{"formula": "Rb4CuSi2O7", "sg": "P-1, #2", "xc": "r²SCAN", "energy above hull [meV/atom]": 1, "cohesive energy [eV/atom]": 4.83, "density [g/cm³]": 3.68}
{"formula": "cubic CsSnBr3", "sg": "Pm-3m", "xc": "HSE06 + SOC", "undoped Seebeck coefficient with scattering by density of states (300 K) [μV/K]": 408, "undoped Seebeck coefficient with scattering by density of states (600 K) [μV/K]": 272, "undoped Seebeck coefficient with scattering by density of states (900 K) [μV/K]": 208}